Computed values

KB21H18 (C2) by r²SCAN shifted to the HSE06 gap => direct absorption edge (α = 1 μm⁻¹) 5.44 eV, calculated blueshift of the absorption onset from the bandgap 0.01 eV, direct absorption edge (α = 10 μm⁻¹) 5.53 eV, α_dir(589 nm) 0.00 per μm, ideal PCE at 0.5 μm absorber thickness (direct transitions only) 0.0 %